formula & symmetry & theory & remark & result \\
\hline
Bi$_2$GeTe$_4$ & No. 166 & r2SCAN+SOC & The undoped crystal's own electrons and holes change the coefficient by 10 μV/K or more up to 10¹⁹ per cm³ at 300 K, up to 10²⁰ at 600 K and up to 10²⁰ at 900 K, and the second set's often at heavier doping and lower temperature too. Those values hang on the gap, and on giving electrons and holes the same relaxation time. r2SCAN usually makes a gap too narrow. HSE06 gives these bands a gap of 0.07 eV & intrinsic Seebeck coefficient at 600 K with DOS scattering -41 uV/K; intrinsic Seebeck coefficient at 900 K with DOS scattering -32 uV/K \\
Y$_3$Sc$_2$Mg$_3$ & No. 71 & r²SCAN & - & E$_f$ -0.05 eV/atom \\
Cd$_2$ZnS$_2$Te & No. 119 & Stillinger-Weber (force field) & without LO-TO splitting & top zone-centre optical mode 422 cm⁻¹ \\
Al$_2$(HPO$_3$)$_3$ & No. 176 & r²SCAN & - & phonon cutoff frequency 2545 cm⁻¹; ⟨ω$_{ph}$⟩ 699 cm⁻¹; equivalent Debye temperature for the first phonon frequency moment 1341 K; largest phonon band gap 1219 cm⁻¹; zero-point energy (ZPE) 130.0 meV per atom; specific heat at constant volume at 298 K 0.782 J/(g K) \\